Calculations on Cu2Al2S3Te in C2 with PET-MAD-S 1.6 (machine-learned potential) yield a unit cell volume of 325.2 Å³, a number of formula units Z of 2 and a volume per atom of 20.32 Å³.
Calculations on Y2Mn3O6 in P-1 with r2SCAN+U yield a unit cell volume (Z = 1) of 150.0 Å³.
Calculations on Nb3CoAl3Si2 in P-62m with DFT (r2SCAN) yield a volume of the unit cell (Z = 1) of 131.5 Å³.
With DFT (PBEsol), we obtain for CdCePd in P-62m a conventional cell volume (Z = 3) of 195.7 Å³ and a volume per atom of 21.75 Å³.
Calculations on Ni2AlSi2Ge in P2_1 with DFT (r2SCAN) yield a unit cell volume (12 atoms) of 160.2 Å³.
Calculations on Lu2Sn2O7 in Fd-3m with hybrid DFT (HSE06) yield a unit-cell volume (88 atoms) of 1093 Å³ and a volume per atom of 12.42 Å³.
Calculations on VMoIrCu in Pmmm with DFT (LDA) yield a conventional cell volume (Z = 1) of 52.18 Å³.
With DFT (r2SCAN), we obtain for NdRhSi2 in Cmcm a unit cell volume (Z = 4) of 297.6 Å³ and a volume per atom of 18.60 Å³.
With MACE-MPA-0 (machine-learned potential), we obtain for Ta2CrZn in P4/mmm a volume of the conventional unit cell of 61.12 Å³ and a number of formula units Z of 1.
Calculations on Zr9GeTe15 in P3m1 with DFT (r2SCAN) yield a unit cell volume (Z = 1) of 769.8 Å³ and a volume per atom of 30.79 Å³.
With MACE-MPA-0+D3(BJ) (machine-learned potential), we obtain for In2CrO6 in P-31m a unit cell volume of 106.9 Å³ and a number of atoms in the cell of 9.
With hybrid DFT (HSE06), we obtain for CsLiS in P2_1/m a unit cell volume of 212.3 Å³ and a number of formula units Z of 2.
With BLYP, we obtain for YRhH6 in R-3m a cell volume (hexagonal axes, 24 atoms) of 209.3 Å³.
With r2SCAN+rVV10, we obtain for La10NiSb5 in Pmc21 a volume of the conventional unit cell of 1012 Å³ and a number of atoms in the cell of 32.
Calculations on RuMo2Se4 in P1 with DFT (r2SCAN) yield a unit cell volume (14 atoms) of 304.2 Å³.
With DFT (PBEsol), we obtain for HfTa3Se5O3 in Pmm2 a unit cell volume (Z = 1) of 231.0 Å³ and a volume per atom of 19.25 Å³.
Calculations on LaSc4Se6 in Cmcm with DFT (r2SCAN) yield a cell volume (Z = 4) of 999.7 Å³ and a volume per atom of 22.72 Å³.
With rev-vdW-DF2, we obtain for WTiSeTe3 in P3m1 a cell volume V of 150.7 Å³, a number of atoms in the cell of 6 and a volume per atom of 25.12 Å³.
Calculations on hexagonal WSi2 in P6_222 with DFT (PBE) yield a volume of the conventional unit cell (Z = 3) of 122.4 Å³.
With DFT (PBEsol), we obtain for Ta3Fe3Ni3Al2Ga in Imm2 a unit-cell volume of 308.6 Å³ and a number of formula units Z of 2.
With rev-vdW-DF2, we obtain for TaBr2Cl3 in Pmmn a cell volume V of 398.8 Å³, a number of formula units Z of 2 and a volume per atom of 33.23 Å³.
With DFT (r2SCAN), we obtain for Bi3FeNb12O36 in P1 a conventional cell volume of 672.4 Å³ and a number of atoms in the cell of 52.
With DFT (PBEsol), we obtain for B2 CoFe a conventional cell volume of 22.21 Å³ and a number of atoms in the cell of 2.
Calculations on HfNbC2 in R-3m with DFT (PBEsol) yield a unit cell volume (hexagonal axes) of 138.9 Å³ and a number of formula units Z of 3.